Calculated properties

Task: estimate the LDA result for Pd3In in Pm-3m.
Answer: lowest zone-centre optic mode frequency (negative when imaginary) 128.3 1/cm

Q: What does r2SCAN+D3(BJ) give for monoclinic Nb2S9 in C2/c?
A: The formation enthalpy is -0.76 eV per atom.

Task: estimate the BLYP result for the (100) surface of Ni7In3 in C2/m (13.0 Å film).
Answer: theoretical electronic band gap 0.00 eV

Task: estimate the HSE06 result for tetragonal HgBeSe2 in I-42d.
Answer: theoretical minimum direct band gap 1.89 eV, volumetric mass density 6.85 g/cm3 and energy above the convex hull of competing phases 34 meV atom⁻¹

Q: What does HSE06 give for orthorhombic CeSn7O16 in Fmmm?
A: The bandgap calculated with spin–orbit coupling (SOC) is 3.23 eV, the volumetric mass density is 6.82 g/cm3 and the energy above the convex hull of competing phases is 55 meV atom⁻¹.

Task: estimate the r2SCAN+rVV10 result for monoclinic NaBaSbS3 in P21/c.
Answer: ⟨V_Bader⟩(Na) 10.2 Å^3, ⟨V_Bader⟩(Ba) 26.4 Å^3, ⟨V_Bader⟩(Sb) 24.9 Å^3 and ⟨V_Bader⟩(S) 33.4 Å^3

Task: estimate the LDA result for trigonal Cu5In2Sn2 in P-3m1 (at 0.5 GPa) (remark: doubtful: the average over energy may be far from the value at the Fermi level itself, and can even change the other way).
Answer: DOS near E_F (about ±0.2 eV) 0.351 states/eV per atom

Task: estimate the r2SCAN+U result for SrYCoO4 in Cmcm.
Answer: E_hull 88 meV atom⁻¹ and volumetric mass density 5.98 g/cm3

Task: estimate the r2SCAN result for YTa4C4 in I4/m.
Answer: average volume per atom 13.2 Å³ per atom

Q: What does HSE06 give for orthorhombic LiCaN in Pna21?
A: The theoretical minimum direct band gap is 2.87 eV.

Task: estimate the r2SCAN result for Si(111) with a Ru2Si overlayer.
Answer: interface energy 0.329 J m⁻²

Q: What does r2SCAN give for triclinic ordered Ba0.5Sr0.5Si2O2N2 in P1 (remark: signs depend on the cell's orientation)?
A: The ionic part of the EO coefficient r53 is -0.56 pm/V, the ionic part of the EO coefficient r62 is 0.52 pm/V, the ionic part of the EO coefficient r21 is 0.30 pm/V, the ionic part of the EO coefficient r31 is -0.27 pm/V, the ionic part of the EO coefficient r51 is 0.20 pm/V and the ionic part of the EO coefficient r13 is 0.17 pm/V.

Q: What does r2SCAN give for Y4SiSeS2 in P2/m?
A: The shortest Y–S bond length is 2.78 Å, the shortest Y–Si bond length is 2.79 Å and the shortest Y–Se bond length is 2.88 Å.

Task: estimate the r2SCAN result for tetragonal Ti3Mn2Rh in P4/mmm.
Answer: net magnetization 0.11 μB/atom

Task: estimate the r2SCAN+U result for 12R-Rb2LiFeF6.
Answer: effective DOS N_v (T = 300 K) 2.4e+21 cm^-3, energy offset ΔE to the next same-spin valence band 0.00 eV and magnitude of the VBM offset between spin channels 0.50 eV

Task: estimate the r2SCAN result for tetragonal Y2MgPt4Ga3 in P-4m2.
Answer: shear modulus G 38.8 GPa, Young modulus 106 GPa, Poisson ratio 0.37, volumetric mass density 10.7 g/cm3, bulk modulus under hydrostatic loading 132 GPa and A^U 1.1

Q: What does r2SCAN give for tetragonal Sr2CaPt4Ga3 in P-4m2?
A: The σ_abs/V for a small spherical nanoparticle in water at λ = 400–700 nm is 25 μm²/μm³ and the σ_abs/V for a small spherical nanoparticle in water at λ = 700–1350 nm is 7.2 μm²/μm³.

Task: estimate the r2SCAN result for Nb2Se in C2/m.
Answer: shear modulus G 59.2 GPa, Young modulus 154 GPa, Poisson ratio 0.30, volumetric mass density 7.81 g/cm3, bulk modulus under hydrostatic loading 127 GPa and A^U 0.17

Task: estimate the HSE06 on a learned potential's paths result for vacancy-mediated magnesium self-diffusion in triclinic MgGe2O5 in P-1 (ion charge: 2, path: the easiest).
Answer: migration energy 2.51 eV

Q: What does HSE06 give for monoclinic NiCo(PO4)2 in P21/m?
A: The theoretical minimum direct band gap is 1.63 eV.

Task: estimate the r2SCAN+rVV10 result for a R32 Ni3Se2(10-11)/P21/c As2Se3(010) stack.
Answer: shortest nearest-neighbour distance across the interface 2.42 Å and potential step due to the interface dipole 0.14 eV

Q: What does r2SCAN give for TaCo2Ga in Fm-3m (-1.2% biaxial strain in the (001) plane)?
A: The lowest zone-centre optic mode frequency (negative when imaginary) is 182.6 1/cm.

Q: What does r2SCAN+rVV10 give for a P63mc AlN(10-10)/Pmc21 ScAlN2(100) [wurtzite (11-20)] stack?
A: The work of separation W_sep is 2.06 J m⁻², the shortest nearest-neighbour distance across the interface is 1.88 Å and the potential step due to the interface dipole is 0.732 eV.

Task: estimate the r2SCAN+rVV10 result for a P4/nmm NaMgAs(001)/P63/mmc MoTe2(0001) stack, coincidence cell 2.
Answer: work of separation W_sep 0.329 J m⁻², shortest nearest-neighbour distance across the interface 3.26 Å and potential step due to the interface dipole -1.06 eV